Computed values

Calculations on La2RuAl (Cm) with r2SCAN meta-GGA yield an Al NQCC (absolute value) of 12.0 MHz and a position of the highest-frequency peak in the aluminum NQR spectrum of 3.26 MHz.
With r2SCAN+rVV10, we obtain for monoclinic C<sub>12</sub>H<sub>14</sub>N<sub>2</sub>O<sub>2</sub>S<sub>4</sub> (P2<sub>1</sub>/c) a N NQCC (absolute value) of 3.07 MHz and a position of the highest-frequency peak in the nitrogen NQR spectrum of 2.41 MHz.
Calculations on tetragonal Ca<sub>2</sub>YbAsCl<sub>3</sub> (P4/mmm) with r2SCAN+rVV10 yield an As NQCC (absolute value) of 1.26 MHz and a position of the highest-frequency peak in the arsenic NQR spectrum of 0.629 MHz.
With r2SCAN meta-GGA, we obtain for SrCa2Pd (Cmcm) a Ca NQCC (absolute value) of 1.06 MHz, a position of the highest-frequency peak in the calcium NQR spectrum of 0.225 MHz, a principal EFG component V<sub>zz</sub> at the Pd site of 4.99 ×10²¹ V/m², a Pd-site field-gradient asymmetry parameter of 0.41, a Pd NQCC (absolute value) of 79.6 MHz and a position of the highest-frequency peak in the palladium NQR spectrum of 23.1 MHz.
With r2SCAN meta-GGA, we obtain for CaPt6CuB2 (P6/mmm) a Cu NQCC (absolute value) of 36.2 MHz, a position of the highest-frequency peak in the copper NQR spectrum of 18.1 MHz and a B-site field-gradient asymmetry parameter of 0.00.
Calculations on tetragonal ScTaRu<sub>2</sub> (P4/mmm) with r2SCAN meta-GGA yield a Ta NQCC (absolute value) of 334 MHz, a position of the highest-frequency peak in the tantalum NQR spectrum of 71.6 MHz, a principal EFG component V<sub>zz</sub> at the Ru site of 1.57 ×10²¹ V/m², a Ru-site field-gradient asymmetry parameter of 0.35, a Ru NQCC (absolute value) of 17.5 MHz and a position of the highest-frequency peak in the ruthenium NQR spectrum of 5.12 MHz.
Calculations on tetragonal CrMnCo<sub>2</sub> (P4/mmm) with r2SCAN meta-GGA yield a Mn NQCC (absolute value) of 7.23 MHz, a position of the highest-frequency peak in the manganese NQR spectrum of 2.17 MHz, a principal EFG component V<sub>zz</sub> at the Co site of 0.93 ×10²¹ V/m², a Co-site field-gradient asymmetry parameter of 0.70, a Co NQCC (absolute value) of 9.43 MHz and a position of the highest-frequency peak in the cobalt NQR spectrum of 1.91 MHz.
Calculations on tetragonal Tl<sub>2</sub>SeBr<sub>2</sub>Cl<sub>4</sub> (I4/mmm) with r2SCAN+rVV10 yield a Br NQCC (absolute value) of 317 MHz, a position of the highest-frequency peak in the bromine NQR spectrum of 159 MHz, a principal EFG component V<sub>zz</sub> at the Cl site of 20.2 ×10²¹ V/m², a Cl-site field-gradient asymmetry parameter of 0.00, a Cl NQCC (absolute value) of 40.0 MHz and a position of the highest-frequency peak in the chlorine NQR spectrum of 20.0 MHz.
With r2SCAN+rVV10, we obtain for Ba6Sb2N (Cmce) a N NQCC (absolute value) of 0.876 MHz and a position of the highest-frequency peak in the nitrogen NQR spectrum of 0.874 MHz.
Calculations on triclinic BaLa<sub>2</sub>(TeO<sub>6</sub>)(O<sub>2</sub>) (P-1) with r2SCAN meta-GGA yield a La NQCC (absolute value) of 48.8 MHz, a position of the highest-frequency peak in the lanthanum NQR spectrum of 10.3 MHz, a principal EFG component V<sub>zz</sub> at the Te site of -7.40 ×10²¹ V/m² and a Te-site field-gradient asymmetry parameter of 0.44.
With r2SCAN+rVV10, we obtain for trigonal CsRbNaBi (P-3m1) a Rb NQCC (absolute value) of 3.98 MHz, a position of the highest-frequency peak in the rubidium NQR spectrum of 1.99 MHz, a principal EFG component V<sub>zz</sub> at the Na site of 1.64 ×10²¹ V/m², a Na-site field-gradient asymmetry parameter of 0.00, a Na NQCC (absolute value) of 4.12 MHz and a position of the highest-frequency peak in the sodium NQR spectrum of 2.06 MHz.
With r2SCAN meta-GGA, we obtain for rhombohedral SrMgAgAu (R3m) a Mg NQCC (absolute value) of 12.0 MHz, a position of the highest-frequency peak in the magnesium NQR spectrum of 3.59 MHz, a principal EFG component V<sub>zz</sub> at the Ag site of 8.44 ×10²¹ V/m² and an Ag-site field-gradient asymmetry parameter of 0.00.
Calculations on hexagonal Zr<sub>4</sub>SnC<sub>2</sub>S (P-6m2) with r2SCAN meta-GGA yield a S NQCC (absolute value) of 4.40 MHz and a position of the highest-frequency peak in the sulfur NQR spectrum of 2.20 MHz.
Calculations on monoclinic C<sub>20</sub>H<sub>8</sub>Br<sub>2</sub>O<sub>2</sub> (P2<sub>1</sub>/c) with r2SCAN+rVV10 yield a Br NQCC (absolute value) of 550 MHz and a position of the highest-frequency peak in the bromine NQR spectrum of 275 MHz.
With r2SCAN meta-GGA, we obtain for orthorhombic NbCuSi (Pnma) a Cu NQCC (absolute value) of 4.16 MHz, a position of the highest-frequency peak in the copper NQR spectrum of 2.33 MHz, a principal EFG component V<sub>zz</sub> at the Si site of 2.63 ×10²¹ V/m² and a Si-site field-gradient asymmetry parameter of 0.19.
Calculations on tetragonal CuMnIO<sub>6</sub> (P4<sub>2</sub>nm) with r2SCAN meta-GGA yield a Mn NQCC (absolute value) of 29.5 MHz, a position of the highest-frequency peak in the manganese NQR spectrum of 8.16 MHz, a principal EFG component V<sub>zz</sub> at the I site of 6.96 ×10²¹ V/m², an I-site field-gradient asymmetry parameter of 0.15, an I NQCC (absolute value) of 116 MHz and a position of the highest-frequency peak in the iodine NQR spectrum of 34.6 MHz.
Calculations on tetragonal La<sub>2</sub>Cu<sub>4</sub>Zn<sub>3</sub>In (P-4m2) with r2SCAN meta-GGA yield an In NQCC (absolute value) of 82.6 MHz and a position of the highest-frequency peak in the indium NQR spectrum of 13.8 MHz.
Calculations on trigonal Mg<sub>2</sub>Pt<sub>3</sub>Al (P-3m1) with r2SCAN meta-GGA yield an Al NQCC (absolute value) of 0.737 MHz and a position of the highest-frequency peak in the aluminum NQR spectrum of 0.221 MHz.
With r2SCAN meta-GGA, we obtain for rhombohedral Nb<sub>2</sub>V<sub>3</sub>Ga (R-3m) a V NQCC (absolute value) of 3.97 MHz, a position of the highest-frequency peak in the vanadium NQR spectrum of 0.849 MHz, a principal EFG component V<sub>zz</sub> at the Ga site of -4.36 ×10²¹ V/m², a Ga-site field-gradient asymmetry parameter of 0.00, a Ga NQCC (absolute value) of 18.0 MHz and a position of the highest-frequency peak in the gallium NQR spectrum of 9.02 MHz.
With r2SCAN meta-GGA, we obtain for monoclinic Ti<sub>8</sub>GaGe<sub>2</sub> (C2/m) a Ge NQCC (absolute value) of 20.1 MHz and a position of the highest-frequency peak in the germanium NQR spectrum of 3.31 MHz.
With r2SCAN+rVV10, we obtain for La2Al2I (P63/mmc) an Al NQCC (absolute value) of 0.493 MHz, a position of the highest-frequency peak in the aluminum NQR spectrum of 0.148 MHz, a principal EFG component V<sub>zz</sub> at the I site of 1.01 ×10²¹ V/m², an I-site field-gradient asymmetry parameter of 0.00, an I NQCC (absolute value) of 16.7 MHz and a position of the highest-frequency peak in the iodine NQR spectrum of 5.02 MHz.
With r2SCAN meta-GGA, we obtain for hexagonal CaMnGe<sub>3</sub> (P6<sub>3</sub>/mmc) a Mn NQCC (absolute value) of 16.9 MHz, a position of the highest-frequency peak in the manganese NQR spectrum of 5.08 MHz, a principal EFG component V<sub>zz</sub> at the Ge site of 1.77 ×10²¹ V/m², a Ge-site field-gradient asymmetry parameter of 0.05, a Ge NQCC (absolute value) of 8.38 MHz and a position of the highest-frequency peak in the germanium NQR spectrum of 1.40 MHz.
Calculations on triclinic MnIn<sub>2</sub>Se<sub>3</sub>S (P1) with r2SCAN+rVV10 yield a S NQCC (absolute value) of 15.1 MHz and a position of the highest-frequency peak in the sulfur NQR spectrum of 8.01 MHz.
Calculations on trigonal Ba<sub>3</sub>Bi<sub>2</sub>ThO<sub>9</sub> (P-3m1) with r2SCAN meta-GGA yield a Th NQCC (absolute value) of 504 MHz and a position of the highest-frequency peak in the thorium NQR spectrum of 151 MHz.